formula & space group & case & theory & result \\
\hline
Sr₂ScAlS₅ & Cmc2₁, No. 36 & - & DFT-r2SCAN & refractive indices for light polarised (along a) 2.306; refractive indices for light polarised (along b) 2.248; refractive indices for light polarised (along c) 2.213 \\
hexagonal hafnium(10$\bar{1}$1)/monoclinic arsenic triselenide (010) & - & - & r²SCAN+rVV10 & shortest distance across 2.57 Å; interface dipole -0.70 eV \\
Y$_{8}$SiTe$_{4}$S$_{3}$ & R$\bar{3}$m & - & DFT-HSE06 & calculated band gap with spin-orbit coupling 0.00 eV \\
LaNi$_{3}$Pt$_{2}$ & P6/mmm & - & DFT-r2SCAN & nearest neighbours (Ni–Pt) 2.56 Å; nearest neighbours (La–Pt) 3.00 Å \\
La8AsSe3S4 & R-3m & - & DFT-r2SCAN & highest phonon energy 33 meV \\
PbCdSn$_{2}$Sb$_{4}$ & I$\bar{4}$ & -0.8% biaxial strain parallel to (001) & DFT-PBEsol & volume 37.0 Å³ per atom \\
Rb$_{2}$Mn$_{3}$O$_{4}$ & C2/c & - & DFT-HSE06 & sizes of the largest moments within atomic spheres (Mn) 3.99 μB \\
La3Au3Bi2SbH3 & R3 & - & DFT-HSE06 & lowest optical phonon at the zone centre (negative if imaginary) 43.28 cm⁻¹ \\